First-principles data

At the DSH level, C replacing N (CN) (next to 1 Al and 3 Ga) in Ga₃AlN₄ in Pmm2 (1 in every 16 substituted) shows a calculated gap between filled and empty levels of 1.683 eV, a net spin moment of the cell of 1 μB and a largest spin moment on one atom of 0.334 μB.

According to LC-ωPBE, La₃CrAlS₇ in P6₃ has a calculated gap between filled and empty levels of 4.050 eV and a largest spin moment on one atom of 3.687 μB.

At the DFT (LDA) level, Hf replacing Cu (HfCu) (site 2 of 2) in Cu₂ZnGeTe₄ in I4̄ (1 in every 8 substituted) shows a calculated gap between filled and empty levels of 0.000 eV.

At the hybrid DFT (HSE06) level, Pd replacing Ag (PdAg) (site 2 of 2) in Ag₂CuPTe₄ in I4̄ (1 in every 8 substituted) shows a calculated gap between filled and empty levels of 0.000 eV.

According to DFT (r2SCAN), a neutral Au vacancy in AgAuS2 in P21/c (32-atom cell) has a calculated gap between filled and empty levels of 0.000 eV.

According to DFT (PBEsol), Cd replacing Hg (CdHg) in AgHg₂GaTe₄ in I4̄2m (1 in every 8 substituted) has a calculated gap between filled and empty levels of 0.000 eV.

At the hybrid DFT (HSE06) level, a neutral P-on-In antisite defect (PIn) (site 4 of 7) in In₇AlPAs₇ in Pmm2 (periodic cell with 32 atoms) shows a calculated gap between filled and empty levels of 0.000 eV.

According to DD-RSH-CAM, Cs replacing Ba (CsBa) (6-fold site) in monoclinic Ba₂TiO₄ (1 in every 8 substituted) has a calculated gap between filled and empty levels of 3.943 eV, a net spin moment of the cell of 1 μB and a largest spin moment on one atom of 0.503 μB.